Computed values

[r²SCAN] Al2ZnRh4Mg (P4/mmm): C_abs/V of a small sphere in water (400–700 nm) = 20 μm²/μm³, C_abs/V of a small sphere in water (700–1350 nm) = 7.5 μm²/μm³
[r2SCAN+rVV10] Y2AgSe (R-3m): Y 4d orbital occupancy per atom = 2.1, occupied Y 4d band center relative to the Fermi level = -2.39 eV, Ag 4d orbital occupancy per atom = 9.7, occupied Ag 4d band center relative to the Fermi level = -5.25 eV, Se 4p orbital occupancy per atom = 4.6, occupied Se 4p band center relative to the Fermi level = -4.64 eV
[r2SCAN+SOC] Ni4Ti2ZrAs4 (Pm), holes (remark: The undoped crystal's own electrons and holes change the coefficient by 10 μV/K or more up to 10²¹ per cm³ at 300 K, up to 10²¹ at 600 K and up to 10²¹ at 900 K, and the second set's often at heavier doping and lower temperature too. Those values, of which some even have their sign reversed, hang on the overlap, and on giving electrons and holes the same relaxation time. r2SCAN can close a real gap. HSE06 gives these bands no gap): thermopower S with 1e+18 carriers/cm³ at room temperature = -2 μV K⁻¹, thermopower S with 1e+19 carriers/cm³ at room temperature = -1 μV K⁻¹, thermopower S with 1e+20 carriers/cm³ at room temperature = 4 μV K⁻¹, thermopower S with 1e+21 carriers/cm³ at room temperature = 27 μV K⁻¹
[r²SCAN] caesium aluminate (I4/mmm), (310) surface plane: surface energy σ = 0.7 J/m²
[r2SCAN+rVV10] CrZnO3 (R-3): E_form = -2.0 eV per atom
[r2SCAN+rVV10] TiHf3S8 (R-3m): ab-plane effective electron mass = 0.61 m0, c-axis electron effective mass = 1.4 m0
[r²SCAN] Pt2MoSi3 (Pmc2_1), neutral platinum monovacancy, at the Pt-rich extreme: defect formation enthalpy ΔHf = 2.5 eV
[r²SCAN] HfCr3Cu2S8 (Pmna): rms vibrational amplitude of Cu in the a direction at 298 K = 0.094 angstrom, rms displacement u_rms of Cu along [010] at T = 298 K = 0.094 angstrom, rms displacement of Cu along c at 298 K = 0.095 angstrom, rms vibrational amplitude of Cr in the a direction at 298 K = 0.077 angstrom, rms displacement u_rms of Cr along [010] at T = 298 K = 0.079 angstrom, rms displacement of Cr along c at 298 K = 0.078 angstrom
[r2SCAN+rVV10] cubic NaCl (100) with a monoclinic Nb2Se (001) overlayer (remark: this method failed a lab check: work of separation): work of separation = 0.365 J/m²
[LAK] ScTiCu4SiAl (P4/mmm): E_form = -0.3 eV per atom
[r²SCAN] gallium(III) phosphate (C222_1): modulus of rigidity = 25 GPa, Young's modulus = 53 GPa
[r²SCAN] BiRhAs (P2_1/c): real relative permittivity (n² − k²) at 633 nm = 19, imaginary part of the relative permittivity at 633 nm = 26